Computed values

compound	space group	theory	result
Ba3Th20P24	P-3m1	DFT-r2SCAN	unit cell volume 1283 Å³; number of formula units Z 1
tetragonal LaCoGa<sub>2</sub>Bi	P4/mmm	DFT-r2SCAN	unit cell volume 113.3 Å³; number of formula units Z 1
tetragonal SrMgO<sub>2</sub>	P4/mmm	r²SCAN+rVV10	unit cell volume (Z = 1) 55.61 Å³
tetragonal Ti<sub>2</sub>CN	P4/mmm	DFT (LDA)	unit cell volume (4 atoms) 37.47 Å³; volume per atom 9.368 Å³
TiV5	Cmmm	DFT-r2SCAN	unit cell volume (12 atoms) 166.5 Å³
Ba4CoZnAs4	P-1	DFT-r2SCAN	unit cell volume 607.0 Å³; number of formula units Z 2
rock salt scandium nitride	-	PET-OMAD-S (machine-learned potential)	unit cell volume 89.09 Å³; number of formula units Z 4
trigonal Ba<sub>2</sub>In<sub>6</sub>Cd	P-3m1	DFT-HSE06	unit cell volume 268.7 Å³; number of formula units Z 1
orthorhombic Ca<sub>2</sub>OSe	Pmmm	DFT-r2SCAN	unit cell volume 242.2 Å³; number of atoms in the cell 12
tetragonal CaPd<sub>2</sub>As<sub>4</sub>	I4/mmm	DFT-PBEsol	unit cell volume 311.7 Å³; number of formula units Z 2
berndtite (tin disulfide)	P-3m1	SevenNet-0+D3(BJ) (machine-learned potential)	unit cell volume 68.00 Å³; number of atoms in the cell 3
In4PSb3	Amm2	DFT-r2SCAN	unit cell volume 523.4 Å³; number of atoms in the cell 16
hexagonal Sr<sub>3</sub>NiIn<sub>3</sub>Ge<sub>2</sub>	P-62m	DFT-r2SCAN	unit cell volume 225.0 Å³; number of atoms in the cell 9; volume per atom 25.00 Å³
rhombohedral Cd<sub>3</sub>Zn<sub>2</sub>S<sub>3</sub>Se<sub>2</sub>	R3m	PBEsol+U	unit cell volume (hexagonal axes) 704.5 Å³; number of formula units Z 3
trigonal Cd<sub>5</sub>Te<sub>4</sub>S	P3m1	r²SCAN+rVV10	unit cell volume 651.4 Å³; number of atoms in the cell 20
triclinic C<sub>18</sub>H<sub>28</sub>Cl<sub>2</sub>F<sub>10</sub>P<sub>2</sub>Pd	P-1	r²SCAN+rVV10	unit cell volume 608.8 Å³; number of formula units Z 1
Bi2Ir	Fm-3m	PET-OMAD-S (machine-learned potential)	unit cell volume (Z = 4) 294.6 Å³
hexagonal Li<sub>3</sub>Ti<sub>3</sub>Co<sub>6</sub>Pd	P6<sub>3</sub>/mmc	DFT-PBE	unit cell volume (26 atoms) 341.4 Å³; volume per atom 13.13 Å³
RbMnAsO4	Pnma	PBE+U	unit cell volume 567.3 Å³; number of formula units Z 4
orthorhombic V<sub>6</sub>Mo<sub>5</sub>Ge	Immm	DFT-r2SCAN	unit cell volume 341.3 Å³; number of atoms in the cell 24
orthorhombic CdBrCl	Pna2<sub>1</sub>	r²SCAN+rVV10	unit cell volume 314.3 Å³; number of formula units Z 4
NaGaH4	I41/a	DFT-r2SCAN	unit cell volume 280.8 Å³; number of formula units Z 4
Tm10In3Bi3	P-62m	DFT-r2SCAN	unit cell volume 441.1 Å³; number of formula units Z 1
PbCdSn2S4	C2/m	DFT-PBEsol	unit cell volume (16 atoms) 373.7 Å³